rhombohedral Zr8Al4C11 (#166) by r2SCAN → unit cell volume (hexagonal axes) 1736 Å³, number of formula units Z 6
MoFe2Pt3 (P4/mmm) by SevenNet-l3i5 (machine-learned potential) → unit cell volume 85.69 Å³, number of formula units Z 1
CuMn2O5 (C2/c) by r2SCAN+U → unit cell volume (32 atoms) 312.6 Å³
orthorhombic BaLu2S4 (#62) by r2SCAN → unit cell volume 689.1 Å³, number of atoms in the cell 28
tetragonal Cu3SbTe4 (#121) by MACE-MPA-0 (machine-learned potential) → unit cell volume (Z = 2) 461.3 Å³
orthorhombic MnAl2 (#62) by r2SCAN → unit cell volume (12 atoms) 170.0 Å³, volume per atom 14.17 Å³
Ge3Si3N8 (Pm) by PBEsol → unit cell volume 159.3 Å³, number of formula units Z 1
tetragonal InGaBi2 (#115) by r2SCAN+rVV10 → unit cell volume 115.0 Å³, number of formula units Z 1
TmB2C2 (P4/mbm) by r2SCAN → unit cell volume 98.00 Å³, number of atoms in the cell 10
orthorhombic Mn4Pt2ZnCu (#21) by r2SCAN → unit cell volume (16 atoms) 224.4 Å³
cubic CuAg3Br4 (#215) by PBEsol → unit cell volume 215.4 Å³, number of formula units Z 1
Sn2HfSiO6 (R3) by r2SCAN+rVV10 → unit cell volume (hexagonal axes) 454.1 Å³, number of atoms in the cell 30
Mo3Rh (Fm-3m) by LDA → unit cell volume (16 atoms) 236.4 Å³, volume per atom 14.78 Å³
orthorhombic ZrW3Si4 (#25) by PBEsol (remark: doubtful) → unit cell volume (Z = 1) 122.6 Å³
orthorhombic ZnSi2O5 (#66) by r2SCAN → unit cell volume (Z = 4) 463.7 Å³, volume per atom 14.49 Å³
trigonal Ag2Fe2TiSe6 (#162) by PBEsol → unit cell volume 210.0 Å³, number of formula units Z 1, volume per atom 19.09 Å³